* K2Li2SnTe4 [Fmm2]: r2SCAN+rVV10 total magnetic moment 0.00 μB per formula unit
* TaCo7 [P4/mmm]: PBEsol (remark: doubtful; another spin order may be lower) magnetic moment 8.69 μB/formula unit